DFT results

When UAsTe in P4/nmm is calculated with HSE06 (remark: doubtful: the cells may be in different spin or electronic states, so their differences needn't come from the stated change), the conventional cell volume is 155.9 Å³, the number of atoms in the cell is 6 and the volume per atom is 25.99 Å³.